Calculated properties

Compound; Space group; Case; Theory; Remark; Result; measured
Al3 Hf1 Ru4; No. 47; -; r²SCAN; -; "absorption cross section per unit volume of a small sphere in water from 400 to 700 nm 14 μm²/μm³; absorption cross section per unit volume of a small sphere in water from 700 to 1350 nm 9.8 μm²/μm³"; -
Cu2 Ga1 In1 Pd2 Ti2; No. 115; -; r²SCAN; -; 4p-projected local density of states at the Fermi level per eV per gallium atom 0.27; -
F1 Fe1 O3 Se1; No. 14; -; r2SCAN+U; -; second-order elastic constant C46 2.3 GPa; -
LaMnFeGe2; I-4m2; -; r²SCAN; -; total magnetic moment per atom 0.00 μB per atom; -
Al1 N1 O1 Zn1; No. 156; -; r²SCAN; -; volume 11.0 Å³ per atom; -
Ca2Cu2Ga; C2/c; (010) surface, 11.1 Å film; r2SCAN+D4; -; DOS within ~0.2 eV of EF 0.585 states/eV per atom; -
La7 Nb4 O28 Y5; No. 6; -; r²SCAN; -; "average La Bader charge 2.15 e; average Y Bader charge 2.25 e; average Nb Bader charge 2.89 e; average O Bader charge -1.35 e"; -
cubic Ta(110) covered by cubic ZrO₂(110) (distorted by relaxation); -; -; r2SCAN+rVV10; "it rests on a soft mode; an idealized interface; this method failed its lab check"; "inverse areal capacitance of the interface with ions free to relax 0.9 m²/F; ΔEOT (relaxed ions) 0.3 angstrom"; -
La2Pd2Al; Immm; -; r²SCAN; -; "reflectivity at 450 nm 42 %; reflectivity at 550 nm 56 %; reflectivity at 633 nm 62 %; reflectivity at 650 nm 62 %"; -
ordered Hg₀.₅Zn₀.₅Se; No. 8; -; r2SCAN+SOC; The undoped crystal's own electrons and holes change the coefficient by 10 μV/K or more up to 10¹⁸ per cm³ at 600 K and up to 10¹⁹ at 900 K, and the second set's often at heavier doping and lower temperature too. Those values, of which some even have their sign reversed, hang on the gap, and on giving electrons and holes the same relaxation time. r2SCAN usually makes a gap too narrow. HSE06 gives these bands a gap of 0.84 eV; "lowest principal conductivity over scattering time at 300 K without doping 0.0013 ×10¹⁸ per Ω m s; lowest principal conductivity over scattering time at 600 K without doping 0.10 ×10¹⁸ per Ω m s; lowest principal conductivity over scattering time at 900 K without doping 0.52 ×10¹⁸ per Ω m s"; -
Tl2In3At5; C2/m; -; r2SCAN+rVV10; -; volume 43.0 Å³ per atom; -
SrCu2O4; I41/a; interstitial H; r2SCAN with HSE06 band edges; -; "ZPL energy for hole capture by the 0 charge state 1.68 eV; dFC (hole capture, initial charge state 0) 0.13 eV; emission maximum assuming radiative hole capture by a center of charge 0 1.55 eV; full width at half maximum of the emission band at 300 K for hole capture at charge 0 0.20 eV"; -
Co1 Si1 Ti1; No. 189; Li replacing Co (LiCo), 1/9 substitution; r²SCAN; -; "cell parameter a 5.998 angstrom; lattice constant c 3.687 angstrom; mean dopant–neighbour distance over the 12 closest atoms 2.662 angstrom; relative change in mean atomic volume 1.131 %"; -
Au3 Ga1 Sn2; No. 139; -; r²SCAN; -; "Sn 5s orbital occupancy per atom 1.7; centre of gravity of the occupied Sn 5s states with respect to the Fermi energy -7.04 eV; Sn 5p orbital occupancy per atom 2.5; centre of gravity of the occupied Sn 5p states with respect to the Fermi energy -3.60 eV"; -
Cu2 Ge3 Si1 Sr2; No. 38; -; HISS; -; calculated band gap 0.00 eV; -
(010)-oriented O6 Sr1 V2 surface; No. 12; t_film = 3.6 Å; PBEsol; -; surface electron affinity (EA) 4.60 eV; -
F4 Mn1 V1; No. 14; T/K = 300; r2SCAN+U; -; "frequency below which phonons contribute 50% of κL in 100 nm grains 87 cm⁻¹; frequency below which phonons contribute 90% of κL in 100 nm grains 206 cm⁻¹"; -
Al1 N3 Zr2; No. 71; -; r²SCAN; -; calculated band gap 0.00 eV; -
Cl6 Pu1 Sr1; No. 148; -; r2SCAN+U; -; "Cl quadrupolar coupling magnitude 12.9 MHz; highest nuclear quadrupole resonance frequency of chlorine 6.49 MHz"; -
Cs5IrO6; C2/m; -; r²SCAN; -; total magnetic moment per atom 0.17 μB per atom; -
Au6 Pd1 Zn5; No. 65; -; r²SCAN; -; "L* (CIELAB colour) 84; redness (a*) 5; b* value 5; CIELAB chroma 7"; -
R-3c AlF3(10-14) on Pm-3m FeCo(110); -; -; r2SCAN+rVV10; this method missed its lab check; out-of-plane electronic dielectric constant of the film 1.99; -
Co2 Ni8 Pt1; No. 12; -; BEEF-vdW; doubtful: it includes the strain energy of another functional's geometry; ΔEf -0.01 eV/atom; -
Cs2Cd2SSe2; C2/m; -; LDA; -; calculated band gap 1.23 eV; -
(110)-oriented Ni1 Pt3 surface; No. 47; t_film = 8.8 Å; PET-OMat-S (machine-learned potential); -; surface energy σ 1.58 J/m^2; -
Li2 N2 Ti1; No. 164; -; r²SCAN; -; average electron effective mass 0.88 m0; -
a-Ta₁₃.₇Ti₇.₄W₇.₄O₇₁.₄; -; -; r2SCAN+rVV10; a learned potential made the glass; "mean Born charge of O -2.36 e; mean Born charge of Ta 6.44 e; mean Born charge of Ti 5.33 e; mean Born charge of W 5.75 e"; -
Cl2 Cr1; No. 58; -; HSE06; -; Cr spin magnetic moment ms 3.44 Bohr magnetons; ordered moment = 3.86 μB (distorted rutile, for Cr)
AgVP2Se6; P1; -; r2SCAN+rVV10; -; "electric field gradient Vzz at Ag -2.49 ×10²¹ V/m²; η of the EFG at Ag 0.49; electric field gradient Vzz at V -7.23 ×10²¹ V/m²; η of the EFG at V 0.64; V quadrupolar coupling magnitude 9.09 MHz; highest nuclear quadrupole resonance frequency of vanadium 1.86 MHz"; -
N16 Si1 Ti15; No. 229; -; r²SCAN; -; volume 9.4 Å³ per atom; -
Ba1 Ge1 O2; No. 166; -; r²SCAN; -; ΔEf -2.08 eV/atom; -
Pb₃Nb on top of a-Al₂O₃; -; -; r²SCAN; "a learned potential made the glass; this method failed a lab check: effective work function on HfO₂"; eWF 3.953 eV; -